Simulation summary

Crystal & Method & γ_int [J m⁻²] \\
\hline
IrO2 on an AlP(110) substrate & DFT (r2SCAN) & -5.69 \\
Re on an InAs(110) substrate & DFT (r2SCAN) & 1.40 \\
ScRu on a ZnO(0001) substrate & DFT (r2SCAN) & -3.27 \\
LuSi on a Si(111) substrate & DFT (r2SCAN) & 0.972 \\
ZrN on an AlGaN2(10-10) substrate & DFT (r2SCAN) & 0.41 \\
Ta2AlC on a CdZnTe2(001) substrate & DFT (r2SCAN) & 0.81 \\
TiSi on Si(110), with segregated Al & DFT (r2SCAN) & 1.28 \\
In on a H-terminated diamond(111) substrate & DFT (r2SCAN) & -0.66 \\
Ti2N on a β-Ga2O3(001) substrate & DFT (r2SCAN) & -1.68 \\
Ni2Si on a 4H-SiC(0001) substrate & DFT (r2SCAN) & 1.92 \\
α-FeSi2 on a CdSe(0001) substrate & DFT (r2SCAN) & 1.59 \\
TaRh3 on a Si(110) substrate & DFT (r2SCAN) & -0.73 \\
Na on an InAs(110) substrate & DFT (r2SCAN) & -0.962 \\
LuSi on a Ge(111) substrate & DFT (r2SCAN) & 0.520 \\
Ba on an α-Ga2O3(0001) substrate & DFT (r2SCAN) & -3.62 \\
La5Si3 on a Si(001) substrate, with Te segregated at the interface & DFT (r2SCAN) & -0.30 \\